Simulation summary

r2SCAN+U gives cubic V2SiO4 (Fd-3m, cubic) a bulk modulus B of 204 GPa.
r2SCAN predicts that monoclinic Li4Sr3Ge2N6 (C2/m, monoclinic) has a bulk modulus B of 92 GPa.
MACE-MPA-0 (machine-learned potential) predicts that orthorhombic BaLaIr2Ge6 (barium lanthanum iridium germanide) (Amm2, orthorhombic) has a bulk modulus B of 93 GPa.
SevenNet-0 (machine-learned potential) gives rhombohedral CaCoPd2Ga4 intermetallic (R-3m, rhombohedral) a bulk modulus B of 81 GPa.
r2SCAN predicts that SrPdIn (P-62m) has a bulk modulus B of 58 GPa.
r2SCAN+U gives orthorhombic ErMnO3 a bulk modulus B of 181 GPa.
r2SCAN predicts that tetragonal Pd5Sn2 intermetallic (P4/mmm, tetragonal) has a bulk modulus B of 149 GPa.
PBEsol gives monoclinic MgCs2SiTeSe3 (Cm, monoclinic) a bulk modulus B of 20 GPa.
r2SCAN predicts that monoclinic Sc6Sb5Se (C2/m, monoclinic) has a bulk modulus B of 72 GPa.
r2SCAN gives tetragonal CoPt6Al intermetallic (P4/mmm, tetragonal) a bulk modulus B of 246 GPa.
r2SCAN gives tetragonal Zr3Au4Sn4 intermetallic (I-42m, tetragonal) a bulk modulus B of 102 GPa.
r2SCAN+U predicts that triclinic Ni6OF11 (P1, triclinic) has a bulk modulus B of 123 GPa.
r2SCAN gives Ba5SnGe2 (I4/mcm) a bulk modulus B of 26 GPa.
PBEsol predicts that orthorhombic Ca4RuIrRh2N4 (Fmmm, orthorhombic) has a bulk modulus B of 120 GPa.
r2SCAN gives hexagonal Ta2Ga2C (tantalum gallium carbide) (P6_3/mmc, hexagonal) a bulk modulus B of 169 GPa.
PBEsol predicts that La3RuIn (P63/mmc) has a bulk modulus B of 46 GPa.